Simulation summary

AuSiAs in R3m was studied in r²SCAN+rVV10, where its crystal density equals 7.45 g cm⁻³ and its E_coh equals 3.96 eV per atom. LiSrPO4 in P61 was studied in r2SCAN (remark: signs depend on the cell's orientation), where its piezoelectric stress coefficient e14 equals -0.09 C/m2, its piezoelectric stress coefficient e15 equals -0.09 C/m2, its piezoelectric stress coefficient e31 equals 0.06 C/m2 and its piezoelectric stress coefficient e33 equals 0.26 C/m2.